Calculated properties

TlIn$_2$IO$_8$ [Cmmm] by r2SCAN → average atomic basin volume of thallium from Bader analysis 16.0 Å3, average atomic basin volume of indium from Bader analysis 11.8 Å3, average atomic basin volume of iodine from Bader analysis 8.4 Å3, average atomic basin volume of oxygen from Bader analysis 13.3 Å3
Cs$_2$LiLuBi$_2$ [Ibam] by r2SCAN+rVV10 → average atomic basin volume of cesium from Bader analysis 43.2 Å3, average atomic basin volume of lithium from Bader analysis 4.7 Å3, average atomic basin volume of lutetium from Bader analysis 19.9 Å3, average atomic basin volume of bismuth from Bader analysis 62.8 Å3
Rb3LiSi4 [Pnma] by r2SCAN → average atomic basin volume of rubidium from Bader analysis 31.5 Å3, average atomic basin volume of lithium from Bader analysis 4.1 Å3, average atomic basin volume of silicon from Bader analysis 37.6 Å3
ScRh$_6$Ga$_5$ [Cmmm] by r2SCAN → average atomic basin volume of scandium from Bader analysis 9.1 Å3, average atomic basin volume of rhodium from Bader analysis 16.9 Å3, average atomic basin volume of gallium from Bader analysis 11.3 Å3
CaPt2AlSi [I-4m2] by r2SCAN → average atomic basin volume of calcium from Bader analysis 13.3 Å3, average atomic basin volume of platinum from Bader analysis 29.5 Å3, average atomic basin volume of aluminum from Bader analysis 6.1 Å3, average atomic basin volume of silicon from Bader analysis 12.9 Å3
Cs$_2$U$_3$HfO$_{12}$ [R$\bar{3}$m] by r2SCAN → average atomic basin volume of cesium from Bader analysis 41.0 Å3, average atomic basin volume of uranium from Bader analysis 14.2 Å3, average atomic basin volume of hafnium from Bader analysis 10.0 Å3, average atomic basin volume of oxygen from Bader analysis 16.7 Å3
Ba$_2$IrF$_8$ [C2/m] by r2SCAN → average atomic basin volume of barium from Bader analysis 24.6 Å3, average atomic basin volume of iridium from Bader analysis 12.4 Å3, average atomic basin volume of fluorine from Bader analysis 16.2 Å3
Mg5Ag4Al4 [I4/m] by r2SCAN → average atomic basin volume of magnesium from Bader analysis 7.6 Å3, average atomic basin volume of silver from Bader analysis 36.2 Å3, average atomic basin volume of aluminum from Bader analysis 15.5 Å3
AgTi$_4$S$_8$ [F$\bar{4}$3m] by r2SCAN → average atomic basin volume of silver from Bader analysis 20.1 Å3, average atomic basin volume of titanium from Bader analysis 9.1 Å3, average atomic basin volume of sulfur from Bader analysis 25.4 Å3
PbIn$_2$Cl$_4$ [Pbam] by r2SCAN+rVV10 → average atomic basin volume of lead from Bader analysis 24.1 Å3, average atomic basin volume of indium from Bader analysis 31.9 Å3, average atomic basin volume of chlorine from Bader analysis 31.4 Å3
La$_3$Ag$_2$Ga$_3$ [Cmcm] by r2SCAN → average atomic basin volume of lanthanum from Bader analysis 24.7 Å3, average atomic basin volume of silver from Bader analysis 24.8 Å3, average atomic basin volume of gallium from Bader analysis 25.1 Å3
KF$_4$ [P4/mbm] by r2SCAN → average atomic basin volume of potassium from Bader analysis 20.9 Å3, average atomic basin volume of fluorine from Bader analysis 14.5 Å3
cubic ye'elimite (Ca4Al6O12(SO4)) [I-43m] by r2SCAN → average atomic basin volume of calcium from Bader analysis 14.1 Å3, average atomic basin volume of aluminum from Bader analysis 3.5 Å3, average atomic basin volume of sulfur from Bader analysis 3.7 Å3, average atomic basin volume of oxygen from Bader analysis 20.1 Å3
Fr$_2$RbAsCl$_6$ [Fm$\bar{3}$m] by r2SCAN+rVV10 → average atomic basin volume of francium from Bader analysis 46.4 Å3, average atomic basin volume of rubidium from Bader analysis 25.0 Å3, average atomic basin volume of arsenic from Bader analysis 13.6 Å3, average atomic basin volume of chlorine from Bader analysis 34.3 Å3
CrPd$_3$ [I4/mmm] by r2SCAN → average atomic basin volume of chromium from Bader analysis 10.7 Å3, average atomic basin volume of palladium from Bader analysis 16.1 Å3
Ti$_6$Co$_5$Ir [Immm] by r2SCAN → average atomic basin volume of titanium from Bader analysis 9.7 Å3, average atomic basin volume of cobalt from Bader analysis 16.5 Å3, average atomic basin volume of iridium from Bader analysis 23.2 Å3